DFT results

Sr2TeAt2 (P-3m1, no. 164) was studied in r²SCAN + SOC, where its spin-orbit-induced spin splitting in the valence band equals 0.00 meV, its k-linear spin-splitting coefficient of the valence band equals 0.00 eV Å, its spin-orbit-induced spin splitting in the conduction band equals 0.00 meV and its spin-splitting parameter α of the conduction band equals 0.00 eV Å.
Within r²SCAN + SOC, SrAu2P4 (Fddd) is found to have a spin-orbit-induced spin splitting in the valence band of 0.00 meV, a k-linear spin-splitting coefficient of the valence band of 0.00 eV Å, a spin-orbit-induced spin splitting in the conduction band of 0.00 meV and a spin-splitting parameter α of the conduction band of 0.00 eV Å.
Within r²SCAN + SOC, C12H9O3PSe (R3c, no. 161) is found to have a spin-orbit-induced spin splitting in the valence band of 0.00 meV and a spin-orbit-induced spin splitting in the conduction band of 4 meV.
Within r²SCAN + SOC, rhodium vanadate (Cmcm, no. 63) is found to have a spin-orbit-induced spin splitting in the valence band of 0.00 meV, a k-linear spin-splitting coefficient of the valence band of 0.00 eV Å, a spin-orbit-induced spin splitting in the conduction band of 0.00 meV and a spin-splitting parameter α of the conduction band of 0.00 eV Å.